Calculated properties

formula & theory & remark & result \\
\hline
Ni54Ti27Hf19 metallic glass & r2SCAN meta-GGA & a learned potential made the glass; this method failed its lab check & thermal conductivity at 600 K 8.16 W/m·K \\
Cu64Ti13P23 metallic glass & r2SCAN meta-GGA & a learned potential made the glass; the alloy has partly unmixed; this method failed its lab check & thermal conductivity at 100 K 1.61 W/m·K; thermal conductivity at 150 K 2.28 W/m·K; thermal conductivity at 200 K 2.90 W/m·K; thermal conductivity at 250 K 3.51 W/m·K; thermal conductivity at 400 K 5.27 W/m·K; thermal conductivity at 500 K 6.41 W/m·K \\